DFT results

* monoclinic TiS3 (P21/m): HSE06+D3 volume of the conventional unit cell 147.6 Å³, number of atoms in the cell 8
* orthorhombic GaInP2 (Cmmm): DFT-LDA volume of the conventional unit cell 375.3 Å³, number of formula units Z 4
* trigonal Fe2RuCa3O9 (P-3m1): SevenNet-0 (machine-learned potential) volume of the conventional unit cell 178.5 Å³, number of atoms in the cell 15
* Ba3Y2P4 (P21/m): r2SCAN meta-GGA volume of the conventional unit cell 2164 Å³, number of formula units Z 8
* trigonal Pt2Se3S (P-3m1): SCAN+rVV10 volume of the conventional unit cell 249.2 Å³, number of atoms in the cell 12, volume per atom 20.77 Å³
* hexagonal InScS2 (P63/mmc): r2SCAN+rVV10+SOC volume of the conventional unit cell 176.9 Å³, number of formula units Z 2
* SrCaCdI6 (P312): DFT-LDA volume of the conventional unit cell 339.1 Å³, number of formula units Z 1
* hexagonal CaNaF3 (P63/mmc): HSE06 hybrid DFT volume of the conventional unit cell 166.5 Å³, number of formula units Z 2
* tetragonal Cu2SrSiAs (I4mm): HSE12s volume of the conventional unit cell 182.2 Å³, number of atoms in the cell 10
* rhombohedral Cd6HgS3Se4 (R3m): r2SCAN meta-GGA volume of the conventional unit cell (hexagonal axes) 924.1 Å³, number of atoms in the cell 42
* Sb4Se3 (R-3m): rVV10 volume of the conventional unit cell (hexagonal axes) 622.8 Å³, number of formula units Z 3
* hexagonal Nb2FeS6 (P63/mcm): r2SCAN+rVV10 volume of the conventional unit cell 333.7 Å³, number of atoms in the cell 18
* MnFe2In (Fm-3m): LAK (remark: not the ground state) volume of the conventional unit cell 252.0 Å³, number of formula units Z 4, volume per atom 15.75 Å³
* Pd2CdAs (Cmcm): r2SCAN meta-GGA volume of the conventional unit cell 277.0 Å³, number of atoms in the cell 16
* K2NaZnF6 (I4/m): PET-MAD-S 1.6 (machine-learned potential) (remark: doubtful) volume of the conventional unit cell (Z = 2) 278.3 Å³
* tetragonal In5PSb4 (I-4): r2SCAN meta-GGA volume of the conventional unit cell 661.1 Å³, number of atoms in the cell 20
* Co2Ni (Cmcm): r2SCAN meta-GGA volume of the conventional unit cell 127.0 Å³, number of formula units Z 4
* rhombohedral Sn3Ge7 (R3m): DFT (PBEsol) volume of the conventional unit cell (hexagonal axes) 807.2 Å³, number of formula units Z 3
* β-MoB (Cmcm): optB86b-vdW volume of the conventional unit cell (8 atoms) 82.64 Å³, volume per atom 10.33 Å³
* Li7Ag (Cmmm): r2SCAN meta-GGA volume of the conventional unit cell (Z = 2) 294.1 Å³, volume per atom 18.38 Å³
* orthorhombic Zr3HfN (Pmn21): r2SCAN meta-GGA volume of the conventional unit cell (Z = 2) 192.0 Å³, volume per atom 19.20 Å³
* hexagonal Nb2TiN3 (P-6m2): DFT (PBEsol) volume of the conventional unit cell (6 atoms) 61.69 Å³
* cubic Laves phase Pt2Ho: r2SCAN meta-GGA volume of the conventional unit cell (Z = 8) 441.4 Å³, volume per atom 18.39 Å³
* rhombohedral In3AlO6 (R3): DFT (PBEsol) volume of the conventional unit cell (hexagonal axes) 346.3 Å³, number of formula units Z 3